First-principles data

Task: estimate the r²SCAN result for CsTh2Co2Ni4Si4As2 (space group I4/mmm) (remark: the magnetic order is undecided).
Answer: net moment 1.77 μB/formula unit